{"formula": "monoclinic FeCaO2Cl", "sg": "C2/m, monoclinic", "case": "(100)-oriented surface, 18.7 Å thick layer", "xc": "DFT (r2SCAN)", "remark": "not the ground state", "surface electron affinity (EA) [eV]": 5.10}
{"formula": "Ca5GeSe6", "sg": "C2/m", "case": "(131) surface, ending in Ca5GeSe6 over Ca5GeSe6, from the bulk band edges", "xc": "r²SCAN+rVV10", "surface electron affinity (EA) [eV]": 2.37}
{"formula": "C14H6K2O18Tb2", "sg": "P-1", "case": "(001) surface, ending in K over O, from the bulk band edges", "xc": "r²SCAN+rVV10", "remark": "4f levels left out", "surface electron affinity (EA) [eV]": 3.40}
{"formula": "orthorhombic PdRb2N2O4Cl2", "sg": "Cmce, orthorhombic", "case": "(001)-oriented surface, 11.6 Å thick layer", "xc": "DFT (r2SCAN)", "surface electron affinity (EA) [eV]": 4.05}
{"formula": "orthorhombic LiRbO", "sg": "Pnma, orthorhombic", "case": "(010)-oriented surface, 8.7 Å thick layer", "xc": "hybrid DFT (HSE06)", "surface electron affinity (EA) [eV]": 0.95}
{"formula": "triclinic Cr2Ag2O7", "sg": "P-1, triclinic", "case": "(10-1)-oriented surface, O-terminated, with O and CrO beneath, from the bulk band edges", "xc": "DFT (r2SCAN)", "surface electron affinity (EA) [eV]": 6.00}
{"formula": "Ag2BeSnSe4", "sg": "I-42m", "case": "(001) surface, ending in half a plane of Ag over 2 Se, from the bulk band edges", "xc": "r²SCAN+rVV10", "surface electron affinity (EA) [eV]": 4.61}
{"formula": "thortveitite-type Ca2As2O7", "case": "(110)-oriented surface, 16.6 Å thick layer", "xc": "PBEsol+D3(BJ)", "remark": "doubtful: the cells may differ in a second way, such as a distortion that only some of them made, so their differences needn't come from the stated change", "surface electron affinity (EA) [eV]": 2.75}
{"formula": "rhombohedral MnPSe3", "sg": "R-3, rhombohedral", "case": "(01-12)-oriented surface, P-terminated, with 2 Se beneath, from the bulk band edges", "xc": "hybrid DFT (HSE06)", "surface electron affinity (EA) [eV]": 3.84}
{"formula": "orthorhombic La3SiN4F", "sg": "Pnma, orthorhombic", "case": "(010)-oriented surface, La-terminated, with N beneath, from the bulk band edges", "xc": "hybrid DFT (HSE06)", "surface electron affinity (EA) [eV]": -0.30}
{"formula": "chalcopyrite AlCuSe2", "case": "(101)-oriented surface, Se-terminated, with Al, Se and Al beneath, from the bulk band edges", "xc": "DFT (r2SCAN)", "surface electron affinity (EA) [eV]": 3.89}
{"formula": "monoclinic YCsP2O7", "sg": "P21/c, monoclinic", "case": "(110)-oriented surface, O-terminated, with CsO and Cs beneath, from the bulk band edges", "xc": "DFT (r2SCAN)", "surface electron affinity (EA) [eV]": 0.72}
{"formula": "Lu2Ge2O7", "sg": "C2/m", "case": "(110) surface, 5.4 Å film", "xc": "vdW-DF2", "surface electron affinity (EA) [eV]": 3.77}
{"formula": "Sr2ZnGe2O7", "sg": "P-421m", "case": "(100) surface, ending in O over Sr, from the bulk band edges", "xc": "DFT (r2SCAN)", "surface electron affinity (EA) [eV]": 3.53}
{"formula": "C2H3CuN4S", "sg": "P21/c", "case": "(101) surface, ending in H (out of NH) over H (out of NH), C (out of CHS), HS (out of CHS), N (out of NH), CuCN, N, N (out of NH) and NH, from the bulk band edges", "xc": "hybrid DFT (HSE06)", "surface electron affinity (EA) [eV]": 1.64}
{"formula": "monoclinic Bi2CaO4", "sg": "C2/m, monoclinic", "case": "(001)-oriented surface, O-terminated, with Bi beneath, from the bulk band edges", "xc": "DFT (r2SCAN)", "surface electron affinity (EA) [eV]": 3.61}
{"formula": "monoclinic PtAgTeO6", "sg": "C2/c, monoclinic", "case": "(110)-oriented surface, terminated by PtO (out of PtTeO2), with a half layer of O, a half layer of O, TeO (out of PtTeO2) and O beneath, from the bulk band edges", "xc": "hybrid DFT (HSE06)", "surface electron affinity (EA) [eV]": 5.33}
{"formula": "GaIn7Se8", "case": "neutral antisite selenium on the indium sublattice (site 1 of 3) in a sheet, supercell size: 32 atoms", "xc": "DFT (r2SCAN)", "remark": "doubtful", "electron affinity (EA) [eV]": 5.47}
{"formula": "hexagonal ReBaH9", "sg": "P63/mmc, hexagonal", "case": "(11-24)-oriented surface, terminated by a half layer of H, with H, a half layer of H, a half layer of H and BaReH beneath, from the bulk band edges", "xc": "DFT (r2SCAN)", "surface electron affinity (EA) [eV]": 2.59}
{"formula": "Cu2Ga2Te3Se", "sg": "C2", "case": "(110) surface, ending in Te over Ga, from the bulk band edges", "xc": "r²SCAN+rVV10", "surface electron affinity (EA) [eV]": 4.13}
{"formula": "Ca5P3F", "sg": "P63/mcm", "case": "(10-10) surface, ending in P over Ca, from the bulk band edges", "xc": "hybrid DFT (HSE06)", "surface electron affinity (EA) [eV]": 2.78}
{"formula": "AgSbSO2F6", "sg": "P21/c", "case": "(010) surface, ending in O (out of SO) over F, O, S (out of SO), 2 F, Ag (out of AgSb), Sb (out of AgSb), 2 F, O (out of SO), F, F, F, O, S (out of SO) and 2 F, from the bulk band edges", "xc": "DFT (r2SCAN)", "surface electron affinity (EA) [eV]": 5.69}
{"formula": "trigonal NaTb(SO4)2·H2O", "sg": "P3121, trigonal", "case": "(10-10)-oriented surface, O-terminated, with 3 O, H (out of OH), a half layer of H, S, NaTbO, S, a half layer of H and OH beneath, from the bulk band edges", "xc": "DFT (r2SCAN)", "remark": "4f levels left out", "surface electron affinity (EA) [eV]": 1.11}
{"formula": "CuAlTeSe", "sg": "I212121", "case": "(110) surface, ending in CuAlTe2 over CuAlSe2, from the bulk band edges", "xc": "hybrid DFT (HSE06)", "surface electron affinity (EA) [eV]": 3.91}